We ran r²SCAN on GaBNP (space group C2/m) and found that its mean electron effective mass is 0.43 electron masses.

We ran GGA-PBEsol on SrCa₃N₂F₂ (space group R3̄m) and found that its mean electron effective mass is 0.39 electron masses.

When NaLiPbGeBr₃Cl₃ (space group R3) (superlattice with 1/1 periodicity) is calculated with r²SCAN (remark: doubtful), the mean electron effective mass is 0.94 electron masses.

We ran r2SCAN+rVV10 on Cs₄IrO₄ (space group I4/m) and found that its mean electron effective mass is 14.00 electron masses.

We ran r²SCAN on Li₂PbSiSe₄ (space group Cm) and found that its mean electron effective mass is 0.38 electron masses.

We ran r2SCAN+rVV10 on Rb3Au3Cl8 (space group C2/c) and found that its mean electron effective mass is 0.67 electron masses.

When Ra₂VCl₆ (space group P2₁/c) is calculated with r2SCAN+U+rVV10, the mean electron effective mass is 0.62 electron masses.

When RbKBaSrBr6 (space group R3) is calculated with LAK, the mean electron effective mass is 0.41 electron masses.